formula; functional; remark; E − E_fcc [meV/atom]
hcp iridium; WC; doubtful: it includes the strain energy of another functional's geometry; 81.70